First-principles data

Crystal  Symmetry  Method  Interlayer binding energy without relaxation of the isolated layer [meV/Å²]  Bulk layer spacing d [Å]  Closest interlayer contact distance [Å]
Ca(BC4N4)2·3H2O  P-1, triclinic  r2SCAN+rVV10  40.7  7.79  1.88